{"formula": "rutile iridium oxide", "xc": "PBE", "cell volume [Å³]": 65.75, "number of atoms in the cell": 6}
{"formula": "Sc2VAlN", "sg": "P4/mmm", "xc": "MS2", "cell volume (Z = 1) [Å³]": 77.87, "volume per atom [Å³]": 15.57}
{"formula": "Fr2LuAgI6", "sg": "Fm-3m", "xc": "OFR2", "cell volume (40 atoms) [Å³]": 1655}
{"formula": "LiMnCrF6", "sg": "P42nm", "xc": "r2SCAN", "cell volume (Z = 2) [Å³]": 204.7}
{"formula": "Ga3AsBi2", "sg": "P3m1", "xc": "revPBE", "cell volume (Z = 1) [Å³]": 190.0, "volume per atom [Å³]": 31.67}
{"formula": "C6H5Cl2NO", "sg": "P21/c", "xc": "r²SCAN+rVV10", "cell volume [Å³]": 691.2, "number of formula units Z": 4}
{"formula": "Ba2Ni5Ge3", "sg": "Ibam", "xc": "r2SCAN", "cell volume (40 atoms) [Å³]": 869.2}
{"formula": "CaHf(BO3)2", "sg": "Pmn21", "xc": "PBE", "cell volume [Å³]": 216.8, "number of formula units Z": 2}
{"formula": "Tl6Mo2O9", "sg": "Fm-3m", "xc": "r2SCAN", "cell volume (Z = 4) [Å³]": 1486, "volume per atom [Å³]": 21.86}
{"formula": "GdScTe2", "sg": "R-3m", "xc": "PBEsol", "cell volume (hexagonal axes, Z = 3) [Å³]": 320.6}
{"formula": "BePbHgSe3", "sg": "Cm", "xc": "HSE06", "cell volume [Å³]": 325.2, "number of formula units Z": 2, "volume per atom [Å³]": 27.10}
{"formula": "MgHgI4", "sg": "P-4m2", "xc": "optB88-vdW", "cell volume [Å³]": 243.1, "number of atoms in the cell": 6, "volume per atom [Å³]": 40.51}
{"formula": "Ta2Pd18InGa3", "sg": "I4/mmm", "xc": "PBEsol", "cell volume (48 atoms) [Å³]": 709.8, "volume per atom [Å³]": 14.79}
{"formula": "Mo3Cu", "sg": "Cmmm", "xc": "r²SCAN+rVV10", "cell volume (8 atoms) [Å³]": 116.9, "volume per atom [Å³]": 14.61}
{"formula": "Ca3InTe4", "sg": "Pm-3m", "xc": "r2SCAN", "cell volume [Å³]": 257.0, "number of formula units Z": 1}
{"formula": "La3POS2", "sg": "C2/m", "xc": "PBEsol", "cell volume (28 atoms) [Å³]": 734.1}